Calculated properties

## IrZn2 (space group Fm-3m)
N12-SX results
density of states N(E) averaged over approximately E_F ± 0.2 eV: 0.271 states/eV per atom
average v_F: 9.016 10⁵ m/s